When a Fm-3m Co2MnAl(110)/P-43m Cu3TaS4(110) stack is calculated with r2SCAN+rVV10 with HSE06 band edges (remark: this method failed a lab check: a barrier's change between two metals on one substrate), the n-type SBH is 1.40 eV and the p-type SBH is 1.44 eV.
When Al4CoPt3 [R3] (1.5 GPa) is calculated with r2SCAN+rVV10, the volume is 13.7 Å3/atom.
When Ag2GeTe3 [Cmc21] is calculated with r2SCAN + SOC (remark: The undoped crystal's own electrons and holes change the coefficient by 10 μV/K or more up to 10¹⁸ per cm³ at 300 K, up to 10¹⁹ at 600 K and up to 10²⁰ at 900 K, and the second set's often at heavier doping and lower temperature too. Those values, of which some even have their sign reversed, hang on the gap, and on giving electrons and holes the same relaxation time. r2SCAN usually makes a gap too narrow. HSE06 gives these bands a gap of 0.44 eV), the 300 K thermoelectric power (TEP) without doping is -158 uV/K, the 600 K thermoelectric power (TEP) without doping is -62 uV/K and the 900 K thermoelectric power (TEP) without doping is -4 uV/K.
We ran r2SCAN+rVV10 shifted to the HSE06 gap on BeBrF [P21/c] and found that its refractive index n along [010] at λ = 589 nm is 1.57, its n(589 nm) for E ⊥ bc is 1.63 and its n_c(589 nm) is 1.74.
We ran HSE06 on Cu3FrSSe [P3m1] and found that its calculated electronic band gap is 2.63 eV.
When AsBa2Sb2 [Immm] is calculated with r2SCAN+rVV10, the Ba-5d N(E_F) per eV per Ba atom is 0.21, the Sb-5s N(E_F) per eV per Sb atom is 0.038, the Sb-5p N(E_F) per eV per Sb atom is 0.52, the As-4s N(E_F) per eV per As atom is 0.037 and the As-4p N(E_F) per eV per As atom is 0.37.
When Br2CdS3Sb2 [C2/m] is calculated with r2SCAN+rVV10, the m_e* along b is 0.16 m₀, the conduction-band effective mass along the bc-plane normal is 1.2 m₀ and the effective electron mass in the c direction is 4.0 m₀.
When Cl4Ta [C2/m] is calculated with r2SCAN+rVV10, the K/μ is 1.77, the longitudinal acoustic velocity is 2.81 km/s, the v_t is 1.59 km/s, the average sound velocity is 1.77 km/s, the Debye temperature T_D is 182 K and the minimum lattice thermal conductivity κ_min is 0.40 W/(m·K).
When Si on P's site in Ca5Al2P6 [Pbam] (site 4h at 0.01 0.41 0.5, in the growth that favours it most) is calculated with r2SCAN with HSE06 band edges, the formation energy (E_F = E_g/2) is 1.82 eV.
When Ga5O12Sc3 [Ia-3d] is calculated with r2SCAN shifted to the HSE06 gap, the n_∞ is 1.95, the optical dielectric constant is 3.81, the real refractive index (589 nm) is 1.99, the Abbe no. is 41, the photon energy hν at the 1 per micron onset of direct absorption is 5.65 eV and the calculated absorption onset energy minus bandgap is 0.20 eV.
When B4Hf3In [P-6m2] (partner: Al(111)) is calculated with r2SCAN+rVV10, the adhesion energy per unit area on Al(111) calculated with r2SCAN+rVV10 is 3.65 J m⁻² and the r2SCAN+rVV10 wetting ratio with Al(111) is 1.66.
When TaNbO5 [Pm] is calculated with r²SCAN, the a is 3.842 angstrom, the cell length b is 3.858 angstrom, the cell length c is 6.797 angstrom, the D_calc is 6.066 g/cm^3, the mean distance to the closest neighbouring atom is 1.924 angstrom and the conventional unit cell angle β is 106.0 deg.
When NdO2Rb [R-3m] is calculated with r²SCAN (remark: 4f levels left out), the energy above hull (E_hull) is 0.0 meV per atom and the D_calc is 5.75 g/cm^3.
When CMoNTi [R3m] (in the TiZrCN lattice) is calculated with LDA, the electronic density of states near the Fermi level (within about 0.2 eV) is 0.429 states/eV per atom and the average v_F is 4.630 10⁵ m/s.
When Sc2ZrAg6 [C2/m] is calculated with r²SCAN, the mean Bader atomic volume of scandium is 11.6 Å3, the mean Bader atomic volume of zirconium is 15.4 Å3 and the mean Bader atomic volume of silver is 21.9 Å3.
When AlGaS3 [Cc] is calculated with r²SCAN, the net spin moment is 0.00 μB per atom.
We ran r2SCAN + SOC on Ti2VAu [P4/mmm] and found that its V orbital moment for magnetization along the c axis is -0.019 μB, its orbital moment per Ti atom (M ∥ a) is 0.002 μB and its orbital moment per V atom (M ∥ a) is -0.020 μB.
We ran rev-vdW-DF2 on As2In5PSb2 [R3m] and found that its electronic density of states near the Fermi level (within about 0.2 eV) is 0.046 states/eV per atom.
When inverse perovskite InNTi3 is calculated with r2SCAN+rVV10, the E_f is -1.01 eV/atom.
We ran HSE06 on substitutional Se on the Ru site in B20 GeRu [P213] (1 in every 16 substituted) and found that its calculated ε(lowest unoccupied) − ε(highest occupied) is 0.000 eV, its total magnetization of the cell is 2 μB and its largest on-site spin moment is 0.331 μB.
When LiTl2CoF6 [Immm] is calculated with r2SCAN+U, the volume is 13.8 Å3/atom.
When a P-6m2 NbN(10-10)/Pmn21 Cu2ZnSiS4(010) stack is calculated with r2SCAN+rVV10, the shortest nearest-neighbour distance across the interface is 1.98 angstrom and the interface dipole is 0.266 eV.
When Al5Fe6V [C2/m] is calculated with r²SCAN (remark: metallic, and in good metals electrons carry most of the heat), the K/μ is 1.09, the longitudinal acoustic velocity is 6.43 km/s, the v_t is 4.14 km/s, the average sound velocity is 4.54 km/s, the Debye temperature T_D is 588 K and the minimum lattice thermal conductivity κ_min is 1.5 W/(m·K).
When B31 NiSi (biaxially strained by +3% in the (001) plane) is calculated with r²SCAN, the calculated electronic band gap is 0.00 eV. When unstrained NiSi (Pnma) is measured, the band gap is 0 eV (metallic, no gap).
When Cl2Cs2I2Pd [Pmm2] is calculated with r2SCAN+rVV10, the mean Bader atomic volume of cesium is 38.2 Å3, the mean Bader atomic volume of palladium is 25.7 Å3, the mean Bader atomic volume of iodine is 49.1 Å3 and the mean Bader atomic volume of chlorine is 32.7 Å3.
We ran r²SCAN on GeMn3 [I4mm] and found that its mean Bader atomic volume of manganese is 12.5 Å3 and its mean Bader atomic volume of germanium is 17.7 Å3.
When Li7Cu [Cmmm] is calculated with PBEsol (remark: doubtful), the electronic density of states near the Fermi level (within about 0.2 eV) is 0.386 states/eV per atom.
We ran r2SCAN+U on MnAuO3 [P21/m] and found that its energy above hull (E_hull) is 72 meV per atom, its D_calc is 7.65 g/cm^3 and its formation energy per atom including spin-orbit coupling is -1.127 eV/atom.
When AuGePd14 [Amm2] is calculated with r²SCAN, the Fermi-level density of states g(E_F) in the presence of SOC is 1.27 per eV per atom.
We ran r2SCAN+rVV10 shifted to the HSE06 gap on Ag3CsPr2Te5 [Cmcm] (remark: 4f levels left out) and found that its calculated absorption onset energy minus bandgap is 0.49 eV, its photon energy hν at the 10 per micron onset of direct absorption is 2.38 eV, its direct-transition absorption coefficient α(589 nm) is 3.4 per μm and its η_max of an ideal 0.5 μm thick solar cell (direct transitions only) is 16.7 %.
We ran r2SCAN+rVV10 on amorphous Ge17Se55S28 (remark: a learned potential made the glass) and found that its material density is 3.59 g/cm^3.
When GaNSc3 [Pm-3m] is calculated with SevenNet-0 (machine-learned potential), the longitudinal sound velocity v_l (polycrystalline) is 6.639 km/s, the transverse sound velocity v_t of the polycrystalline aggregate is 3.613 km/s and the elastic Debye temperature θ_D is 465.2 K.